DFT results

ZnAlON (space group Pca21) by HSE06+D3 → computed least direct gap 3.77 eV, density 4.71 g/cm³, energy above competing phases 25 meV/atom